DFT results

Task: estimate the PBEsol result for rhombohedral Zr4MoN5 (#166).
Answer: unit cell volume (hexagonal axes) 340.8 Å³ and number of atoms in the cell 30

Q: What does PBEsol give for tetragonal MnRh2Sb (#139)?
A: The unit cell volume is 118.9 Å³ and the number of atoms in the cell is 8.

Task: estimate the r2SCAN result for Al4Ge3 (P2/m).
Answer: unit cell volume 1350 Å³ and number of atoms in the cell 70

Task: estimate the r²SCAN+U result for Tl4Cr8O23(O2) (Cm).
Answer: unit cell volume 1165 Å³ and number of atoms in the cell 74

Q: What does PBEsol give for rhombohedral ordered Ge0.75Si0.25O2 (#148)?
A: The unit cell volume (hexagonal axes, 36 atoms) is 299.9 Å³ and the volume per atom is 8.332 Å³.

Task: estimate the PBEsol result for trigonal Nb6CN2 (#149).
Answer: unit cell volume 119.5 Å³, number of formula units Z 1 and volume per atom 13.28 Å³

Task: estimate the SevenNet-l3i5+D3(BJ) (machine-learned potential) result for monoclinic Bi4Se4IBr2Cl (#8).
Answer: unit cell volume 757.3 Å³ and number of atoms in the cell 24

Q: What does r²SCAN+rVV10 give for monoclinic Li2CeBr6 (#12)?
A: The unit cell volume is 511.9 Å³ and the number of atoms in the cell is 18.